Within r²SCAN, ScPdZn (Cmcm, No. 63) is found to have a unit cell volume (12 atoms) of 204.5 Å³.
Within r2SCAN+rVV10, K₂TlSbI₆ (R3, No. 146) is found to have a unit cell volume (hexagonal axes) of 1358 Å³ and a number of atoms in the cell of 30.